First-principles data

Crystal  Space group  Theory  Site-resolved spin magnetic moment of Eu [Bohr magnetons]
hexagonal Eu9MgB20O41S2  P63/m, No. 176  revPBE+D3  6.34